Computed values

When MnPd7 [Fm-3m] is calculated with r2SCAN meta-GGA, the magnetization M is 0.81 μB per atom.
We ran HSE06 hybrid DFT on Pb3MgSe2Te2 [R3m] (biaxially strained by -2% in the (10-10) plane) and found that its calculated energy band gap is 0.88 eV.
We ran r2SCAN+U on PtCu2Ho2Ba3O10 [C2/m] and found that its mean local plus induced spin moment per Cu atom is 1 μ_B.
We ran GGA-PBEsol on KAlS2 [C2] and found that its formation energy per atom is -1.27 eV atom⁻¹.
We ran r2SCAN+U on K2CoO2 [P21/c] and found that its calculated Eg^dir is 2.68 eV.
When Bi2Ba3 [P-3m1] is calculated with r2SCAN+rVV10 shifted to the HSE06 gap, the calculated absorption onset relative to the band gap is 0.30 eV, the photon energy hν at the 10 per micron onset of direct absorption is 1.35 eV, the coefficient of direct absorption for 589 nm light is 23 per μm and the ideal PCE at 0.5 μm absorber thickness (direct transitions only) is 14.9 %.
When Zn on Li's site in Li4SeO5 [C2/c] (site 8f at 0.2 0.34 0.15) is calculated with HSE06 hybrid DFT, the (−/+) level relative to the valence band maximum is 3.46 eV and the (−/+) level's depth below the conduction band minimum is 1.35 eV.
When PtNiTe10 [C2/m] is calculated with SOGGA, the density of states within about 0.4 eV of the Fermi energy is 0.446 states/eV per atom and the alloy formation enthalpy from the P2/m parent compounds PtTe5 and NiTe5 is 2.807 meV per atom.
When Pd8Cu [I4/mmm] is calculated with r2SCAN meta-GGA, the unscreened Drude plasma frequency ħω_p is 6.08 eV, the smallest principal value of unscreened ħω_p is 6.01 eV, the lowest-energy plasmon is 7.82 eV, the plasmonic FOM (−Re ε/Im ε) at 633 nm is 0.86, the total solar absorptance of an opaque surface is 25 % and the visible transmittance T_vis at a film thickness of 10 nm is 22 %.
When MnTl2LiCl5 [Cmc2_1] is calculated with r2SCAN+U+rVV10, the absolute local spin moment on Mn including SOC is 4.47 μ_B.
When holes in Ca3(BO3)P [P63/mmc] is calculated with r2SCAN + spin-orbit coupling, the thermoelectric power at 600 K and a carrier density of 1e+18 cm⁻³ is 805 μV/K, the thermoelectric power at 600 K and a carrier density of 1e+19 cm⁻³ is 606 μV/K, the thermoelectric power at 600 K and a carrier density of 1e+20 cm⁻³ is 408 μV/K and the thermoelectric power at 600 K and a carrier density of 1e+21 cm⁻³ is 209 μV/K.
When Ba2CaSb2 [P21/c] is calculated with r2SCAN+rVV10, the stiffness coefficient c44 is 11.3 GPa, the stiffness coefficient c55 is 10.0 GPa, the stiffness coefficient c66 is 14.9 GPa, the stiffness coefficient c15 is 0.2 GPa, the stiffness coefficient c25 is -0.2 GPa and the stiffness coefficient c35 is 1.6 GPa.
When Si4BC4P [R3m] is calculated with r2SCAN+rVV10, the calculated Eg^dir is 2.25 eV.
We ran r2SCAN+rVV10 on NiSi(011) grown on ZrSe2(0001) and found that its closest atomic contact across the interface is 2.39 angstrom and its dipole-induced potential shift at the interface is -0.49 eV.
When Cd3MnSe4 [R3m] is calculated with GGA-PBEsol (remark: not the ground state), the shear modulus (VRH average) is 14.48 GPa, the VRH Young's modulus is 39.81 GPa, the c11 is 77.37 GPa, the c12 is 44.61 GPa, the c13 is 37.86 GPa and the c33 is 79.46 GPa.
We ran PET-MAD-S 1.6 (machine-learned potential) on Y2AuCu [P4/mmm] and found that its shear modulus (VRH average) is 32.17 GPa, its VRH Young's modulus is 84.86 GPa, its c11 is 120.7 GPa, its c12 is 53.39 GPa, its c13 is 58.03 GPa and its c33 is 123.1 GPa.